First-principles data

crystal & symmetry & theory & remark & result & experiment \\
\hline
orthorhombic BaNiO₂ & Pmmm & r2SCAN+U & - & maximum atomic magnetic moment μ$_{max}$ 1.58 μ_B; μ_0M_s 0.00 T; lowest energy among non-FM spin configurations, referenced to FM -129.9 meV per magnetic atom & - \\
TbMnSi2 & Cmcm & DFT-PBE & 4f moments left out & maximum atomic magnetic moment μ$_{max}$ 1.87 μ_B; μ_0M_s 0.33 T; magnitude of the spin polarization at the Fermi level 14 %; lowest energy among non-FM spin configurations, referenced to FM 2 meV per magnetic atom & - \\
half-Heusler TiPdSb & - & DFT-r2SCAN & the magnetic order is undecided & maximum atomic magnetic moment μ$_{max}$ 0.89 μ_B; μ_0M_s 0.00 T; magnitude of the spin polarization at the Fermi level 0.0 %; lowest energy among non-FM spin configurations, referenced to FM 0.0 meV per magnetic atom & - \\
cubic neodymium dioxide (NdO$_2$) & Pa$\bar{3}$, cubic & DFT-PBE & 4f moments left out & maximum atomic magnetic moment μ$_{max}$ 0.49 μ_B; μ_0M_s 0.24 T; lowest energy among non-FM spin configurations, referenced to FM 6 meV per magnetic atom & - \\
rhombohedral niobium(IV) telluride (NbTe$_2$) & R$\bar{3}$m, rhombohedral & r2SCAN+rVV10 & - & maximum atomic magnetic moment μ$_{max}$ 0.60 μ_B; μ_0M_s 0.12 T; magnitude of the spin polarization at the Fermi level 38 %; lowest energy among non-FM spin configurations, referenced to FM 0.0 meV per magnetic atom & - \\
Ba3MnFeO5(OH)2 & P1 & r2SCAN+rVV10 & - & maximum atomic magnetic moment μ$_{max}$ 3.58 μ_B; μ_0M_s 0.00 T; magnitude of the spin polarization at the Fermi level 0.0 %; lowest energy among non-FM spin configurations, referenced to FM -140 meV per magnetic atom & - \\
monoclinic Cr$_2$BrCl$_2$F & Pm, monoclinic & r2SCAN+rVV10 & - & maximum atomic magnetic moment μ$_{max}$ 3.40 μ_B; μ_0M_s 0.00 T; lowest energy among non-FM spin configurations, referenced to FM -22 meV per magnetic atom & - \\
cubic Mn$_2$NiZn & Fm$\bar{3}$m, cubic & DFT-r2SCAN & - & maximum atomic magnetic moment μ$_{max}$ 3.72 μ_B; μ_0M_s 1.82 T; magnitude of the spin polarization at the Fermi level 23 %; lowest energy among non-FM spin configurations, referenced to FM 52.6 meV per magnetic atom & - \\
orthorhombic U$_2$Ru$_3$Pt$_3$ & Pmmm, orthorhombic & DFT-r2SCAN & - & maximum atomic magnetic moment μ$_{max}$ 0.91 μ_B; μ_0M_s 0.01 T; magnitude of the spin polarization at the Fermi level 30 % & - \\
rhombohedral Cs$_2$Cu$_3$O$_4$ & R$\bar{3}$m, rhombohedral & DFT-r2SCAN & the magnetic order is undecided & maximum atomic magnetic moment μ$_{max}$ 0.57 μ_B; μ_0M_s 0.21 T; lowest energy among non-FM spin configurations, referenced to FM 0.0 meV per magnetic atom & - \\
CeRhSb & P63/mmc & r2SCAN+rVV10 & - & maximum atomic magnetic moment μ$_{max}$ 0.82 μ_B; μ_0M_s 0.00 T; magnitude of the spin polarization at the Fermi level 0.0 %; lowest energy among non-FM spin configurations, referenced to FM -11 meV per magnetic atom & - \\
tetragonal manganous oxide (MnO) & P4$_2$/mnm, tetragonal & r2SCAN+U & - & maximum atomic magnetic moment μ$_{max}$ 3.99 μ_B; μ_0M_s 0.00 T; lowest energy among non-FM spin configurations, referenced to FM -126 meV per magnetic atom & MnO (Fm-3m): ordered moment 4.58 μB (for Mn) \\
orthorhombic Eu$_2$SnCl$_6$ & Immm, orthorhombic & r2SCAN+rVV10 & the magnetic order is undecided & maximum atomic magnetic moment μ$_{max}$ 6.89 μ_B; μ_0M_s 0.67 T; lowest energy among non-FM spin configurations, referenced to FM 1 meV per magnetic atom & - \\
LaCuO3 & Pm-3m & DFT-r2SCAN & - & maximum atomic magnetic moment μ$_{max}$ 0.67 μ_B; μ_0M_s 0.00 T; lowest energy among non-FM spin configurations, referenced to FM -52 meV per magnetic atom & - \\
tetragonal Ni$_6$SnTe$_2$ & I4mm, tetragonal & DFT-r2SCAN & the magnetic order is undecided & maximum atomic magnetic moment μ$_{max}$ 0.14 μ_B; μ_0M_s 0.02 T; magnitude of the spin polarization at the Fermi level 12 %; lowest energy among non-FM spin configurations, referenced to FM 0.0 meV per magnetic atom & - \\
orthorhombic CmBO$_3$ & Pna2$_1$, orthorhombic & r2SCAN+rVV10 & - & maximum atomic magnetic moment μ$_{max}$ 6.32 μ_B; μ_0M_s 0.00 T; lowest energy among non-FM spin configurations, referenced to FM -8.9 meV per magnetic atom & - \\